Crystal	Space group	System	Method	Remark	Result
ThRu2Si2	I4/mmm, tetragonal	dilute Sb impurity	r2SCAN meta-GGA	it replaces Si; with a chemical potential of -1.94 eV for the replaced atom	impurity solution energy relative to its pure element -0.59 eV
YNi2Ge2	I4/mmm	dilute Ga solute	r2SCAN meta-GGA	it replaces Ge; with a chemical potential of -0.95 eV for the replaced atom	impurity solution energy relative to its pure element -0.65 eV
Td-TaIrTe4	-	dilute Sr impurity	r2SCAN+rVV10	it replaces Te; with a chemical potential of -0.25 eV for the replaced atom	impurity solution energy relative to its pure element -1.69 eV
alpha-MoSi2	I4/mmm, tetragonal	dilute Hf impurity	r2SCAN meta-GGA	it replaces Mo; with a chemical potential of -1.41 eV for the replaced atom	impurity solution energy relative to its pure element -0.06 eV
Ca	Im-3m	dilute Sn solute	r2SCAN meta-GGA	it replaces Ca	impurity solution energy relative to its pure element -1.28 eV; E_sol at the solubility limit 1.02 eV; ΔV -43.1 Å³ per solute atom
orthorhombic RuB2	-	dilute Cu impurity	r2SCAN meta-GGA	it replaces Ru; with a chemical potential of -0.94 eV for the replaced atom	impurity solution energy relative to its pure element 1.85 eV
silver subfluoride (Ag2F)	P-3m1	dilute Mn solute	r2SCAN meta-GGA	it replaces Ag; with a chemical potential of -0.2 eV for the replaced atom	impurity solution energy relative to its pure element -1.57 eV
Ti5Si3	P63/mcm	dilute Ta solute	r2SCAN meta-GGA	it replaces Ti; with a chemical potential of -0.71 eV for the replaced atom	impurity solution energy relative to its pure element -0.43 eV